First-principles data

Bi4C3Sc10 in I4/mmm, no. 139 / r2SCAN meta-GGA / position of the reflectivity dip 610 nm / R at the reflectance dip 32 %
Br2CsI in R-3m, no. 166 / HSE06 hybrid DFT / calculated lowest direct bandgap 3.47 eV / calculated Eg (with SOC) 2.88 eV / calculated spin-orbit-corrected direct band-gap energy 3.21 eV
GaN, pair made of a sulfur dopant on a nitrogen site and a lithium dopant on a gallium site / r2SCAN meta-GGA / complex binding energy for Li_Ga[0] + S_N[+1] ⇌ (Li_Ga–S_N)[+1] (energy cost of separating the pair) 0.98 eV / complex binding energy for Li_Ga[-1] + S_N[+1] ⇌ (Li_Ga–S_N)[0] (energy cost of separating the pair) 1.30 eV / complex binding energy for Li_Ga[-2] + S_N[+1] ⇌ (Li_Ga–S_N)[-1] (energy cost of separating the pair) 1.67 eV
M-fergusonite DyO4Ta / r2SCAN meta-GGA / effective mass of electrons 1.50 mₑ